Simulation summary

| formula | symmetry | method | result |
|---|---|---|---|
| NiGa4 | I4/mmm | PET-OMat-S (machine-learned potential) | volume of the conventional unit cell (Z = 2) 174.3 Å³ |
| CoTa₈Si₃ | P422 | DFT-HSE06 | volume of the conventional unit cell (12 atoms) 190.4 Å³ |
| Hf₂SiGeO₈ | I-4m2 | DFT-PBEsol | volume of the conventional unit cell 266.4 Å³; number of formula units Z 2; volume per atom 11.10 Å³ |
| Cr3Al4 | I4/mmm | SCAN | volume of the conventional unit cell 185.8 Å³; number of formula units Z 2; volume per atom 13.27 Å³ |
| ThSe₂ | P-62m | rev-vdW-DF2 | volume of the conventional unit cell (Z = 3) 227.2 Å³ |
| GaCa₃O | Pm-3m | DFT (LDA) | volume of the conventional unit cell 101.3 Å³; number of atoms in the cell 5 |
| InMg₂Rh₃ | P4/mmm | DFT-PBEsol | volume of the conventional unit cell (Z = 1) 91.05 Å³; volume per atom 15.17 Å³ |
| NiBaSe₂O₈ | R-3 | SevenNet-0 (machine-learned potential) | volume of the conventional unit cell (hexagonal axes) 515.5 Å³; number of formula units Z 3 |
| WO₃ | P2₁/c | DFT-PBEsol | volume of the conventional unit cell 217.9 Å³; number of atoms in the cell 16; volume per atom 13.62 Å³ |
| ZnCN₂ | R-3m | mBEEF | volume of the conventional unit cell (hexagonal axes) 130.7 Å³; number of formula units Z 3 |
| Ag₄SSe | P4mm | DFT-HSE06 | volume of the conventional unit cell 154.6 Å³; number of atoms in the cell 6; volume per atom 25.76 Å³ |
| NpZnBa₂O₆ | Fm-3m | r²SCAN+U | volume of the conventional unit cell (Z = 4) 584.4 Å³ |
| Ta₃TeBr₄Cl₃ | P3m1 | r²SCAN+rVV10 | volume of the conventional unit cell (11 atoms) 288.1 Å³; volume per atom 26.19 Å³ |
| Ag₅Sr₃S₆ | P31m | DFT-r2SCAN | volume of the conventional unit cell 328.4 Å³; number of atoms in the cell 14 |
| In₃PAs₂ | Imm2 | DFT-PBE | volume of the conventional unit cell (12 atoms) 346.0 Å³ |
| W₇V | P4/mmm | DFT-r2SCAN | volume of the conventional unit cell 124.6 Å³; number of atoms in the cell 8; volume per atom 15.57 Å³ |
| AgFr₂Cl₇ | I4/mmm | r²SCAN+rVV10 | volume of the conventional unit cell (Z = 2) 608.8 Å³; volume per atom 30.44 Å³ |
| Cu₄PtNb | F-43m | r²SCAN+SOC | volume of the conventional unit cell 308.0 Å³; number of atoms in the cell 24 |
| Ru₂Sr₂Ge | Immm | DFT-r2SCAN | volume of the conventional unit cell 228.8 Å³; number of formula units Z 2; volume per atom 22.88 Å³ |
| InAgAu | F-43m | DFT-r2SCAN | volume of the conventional unit cell (Z = 4) 266.2 Å³ |
| CrCo5Al4 | P4/mmm | DFT-r2SCAN | volume of the conventional unit cell (Z = 1) 113.8 Å³ |
| AcLaBa₂O₄I₂ | Amm2 | DFT-PBEsol | volume of the conventional unit cell (Z = 2) 511.9 Å³ |
| Na₂Mg₂SbBi | P4mm | optPBE-vdW | volume of the conventional unit cell 171.1 Å³; number of formula units Z 1 |
| Co3Ru | Pm-3m | PET-OMat-S (machine-learned potential) | volume of the conventional unit cell (Z = 1) 46.10 Å³ |